Simulation summary

Crystal, Symmetry, System, Theory, Remark, Result
Cu₂CdSiSe₂Te₂, #5, "-3% strain along the [001] axis, no transverse cell relaxation", DFT (PBEsol), -, electron band mass 0.07 m₀
Ba₃Ir₄Sn₄, #217, -, DFT (r2SCAN), -, Bader volume averaged over Ba sites 26.8 Å^3; Bader volume averaged over Ir sites 24.5 Å^3; Bader volume averaged over Sn sites 25.5 Å^3
BaSrCa₂Sb₂O, #107, -, MACE-MPA-0 (machine-learned potential), -, ΔE_f -1.69 eV/atom
Ca₂YGa₆, #191, -, DFT (r2SCAN), -, "unscreened plasma frequency 3.57 eV; rms Fermi velocity ⟨v_F²⟩^(1/2) 5.95 ×10⁵ m/s; ρλ 24.7 ×10⁻¹⁶ Ω m²; smallest principal plasma frequency 3.56 eV; ω_p,max 3.58 eV; figure of merit ρλ along the optimal transport axis 21.6 ×10⁻¹⁶ Ω m²"
Rb₃AsSe₄, #62, -, r2SCAN+rVV10, -, specific heat capacity at constant volume c_V (T = 298 K) 0.298 J g⁻¹ K⁻¹
LiBaHgF₆, #149, -, DFT (r2SCAN), -, electronic density of states N(E_F) with SO coupling 0.80 per eV per atom
Hf₄Al₂Si₃Ge, #8, -, vdW-DF-cx, doubtful: it includes the strain energy of another functional's geometry, mixing enthalpy with respect to Immm Hf₂AlSi₂ and Immm Hf₂AlGe₂ 3.294 meV per atom
Y₂Pt₄P₃, #119, -, DFT (r2SCAN), -, nearest-neighbour Pt–P distance 2.29 Å; nearest-neighbour Y–P distance 3.07 Å